- monoclinic FeCoK2O4 [Pc]: r2SCAN+U magnetic moment 0.12 μB per atom